First-principles data

PBEsol predicts that BaZn$_{3}$Si in P4/nmm (remark: without LO-TO splitting) has a maximum zone-center phonon frequency (no LO-TO splitting) of 278 cm⁻¹.